{"compound": "BS", "space_group": "P63mc", "method": "r²SCAN+rVV10", "remark": "doubtful", "average band velocity magnitude at EF [10⁵ m/s]": 7.435}
{"compound": "tetragonal AgCd2Pt", "space_group": "P4/mmm", "method": "r²SCAN+SOC", "remark": "doubtful", "average band velocity magnitude at EF [10⁵ m/s]": 8.950}
{"compound": "tetragonal AuMg2Sc", "space_group": "P4mm", "method": "DFT-PBEsol", "remark": "doubtful", "average band velocity magnitude at EF [10⁵ m/s]": 5.241}
{"compound": "cubic PbS", "space_group": "Pm-3m", "system": "under 6 GPa", "method": "DFT-r2SCAN", "average band velocity magnitude at EF [10⁵ m/s]": 4.863}
{"compound": "tetragonal FeMgSc2", "space_group": "P4/mmm", "method": "DFT-r2SCAN", "remark": "doubtful", "average band velocity magnitude at EF [10⁵ m/s]": 3.477}
{"compound": "cubic HfNi3", "space_group": "Pm-3m", "system": "lattice fixed to that of HfIr3", "method": "revTPSS", "average band velocity magnitude at EF [10⁵ m/s]": 1.610, "largest single-site spin moment (m_max) [μB]": 0.000}
{"compound": "tetragonal BiIn", "space_group": "P4/nmm", "system": "(100)-plane biaxial strain: +3%", "method": "DFT-PBEsol", "remark": "doubtful", "average band velocity magnitude at EF [10⁵ m/s]": 6.659, "strain energy Es [meV/atom]": 8.713}
{"compound": "tetragonal AlPdZr2", "space_group": "P4/mmm", "method": "r²SCAN+D3(BJ)", "remark": "doubtful", "average band velocity magnitude at EF [10⁵ m/s]": 3.460}
{"compound": "tetragonal CuGeZr2", "space_group": "P4/mmm", "system": "lattice fixed to that of Ti2CuGe", "method": "N12", "remark": "doubtful", "average band velocity magnitude at EF [10⁵ m/s]": 3.882}
{"compound": "tetragonal CaLa", "space_group": "P4/nmm", "method": "WC", "remark": "doubtful", "average band velocity magnitude at EF [10⁵ m/s]": 2.958}
{"compound": "AgIn", "space_group": "Cmcm", "method": "DFT-HSE06", "remark": "doubtful", "average band velocity magnitude at EF [10⁵ m/s]": 12.22}
{"compound": "cubic AgW3", "space_group": "Fm-3m", "method": "AM05", "remark": "doubtful", "average band velocity magnitude at EF [10⁵ m/s]": 2.415}
{"compound": "tetragonal PdTi", "space_group": "P4/nmm", "method": "DFT-PBEsol", "remark": "doubtful", "average band velocity magnitude at EF [10⁵ m/s]": 2.382}